Sr3AsN [#62] was studied in r2SCAN+rVV10, where its elastic stiffness constant C44 equals 35.4 GPa, its elastic stiffness constant C55 equals 35.9 GPa and its elastic stiffness constant C66 equals 38.2 GPa.
Within r2SCAN meta-GGA, moganite-type aluminum orthophosphate is found to have an elastic stiffness constant C46 of -1.8 GPa.
Within r2SCAN meta-GGA, Y2PdGa2 [C2/m] is found to have an elastic stiffness constant C44 of 48.5 GPa, an elastic stiffness constant C55 of 46.7 GPa, an elastic stiffness constant C66 of 43.0 GPa, an elastic stiffness constant C15 of -7.8 GPa, an elastic stiffness constant C25 of 12.1 GPa and an elastic stiffness constant C35 of 1.5 GPa.
Ag5MgSbO6 [#163] was studied in r2SCAN meta-GGA, where its elastic stiffness constant C11 equals 179 GPa, its elastic stiffness constant C12 equals 92.3 GPa, its elastic stiffness constant C13 equals 78.9 GPa, its elastic stiffness constant C33 equals 297 GPa, its elastic stiffness constant C44 equals 15.9 GPa and its elastic stiffness constant C15 equals 2.4 GPa.
Within r2SCAN+rVV10, FeS6F2 [#2] is found to have an elastic stiffness constant C45 of -2.9 GPa, an elastic stiffness constant C46 of -2.5 GPa and an elastic stiffness constant C56 of -1.1 GPa.
Within r2SCAN meta-GGA, Au4SiP8 [#88] is found to have an elastic stiffness constant C11 of 103 GPa, an elastic stiffness constant C12 of 48.2 GPa, an elastic stiffness constant C13 of 64.2 GPa, an elastic stiffness constant C33 of 174 GPa, an elastic stiffness constant C44 of 62.0 GPa and an elastic stiffness constant C66 of 47.4 GPa.
Ti3Ni4Bi2Sb2 [#121] was studied in r2SCAN meta-GGA, where its elastic stiffness constant C11 equals 200 GPa, its elastic stiffness constant C12 equals 79.3 GPa, its elastic stiffness constant C13 equals 75.4 GPa, its elastic stiffness constant C33 equals 191 GPa, its elastic stiffness constant C44 equals 61.0 GPa and its elastic stiffness constant C66 equals 66.5 GPa.
InCrO4 [#63] was studied in r2SCAN+U, where its elastic stiffness constant C11 equals 191 GPa, its elastic stiffness constant C12 equals 66.8 GPa, its elastic stiffness constant C13 equals 67.6 GPa, its elastic stiffness constant C22 equals 84.8 GPa, its elastic stiffness constant C23 equals 52.0 GPa and its elastic stiffness constant C33 equals 152 GPa.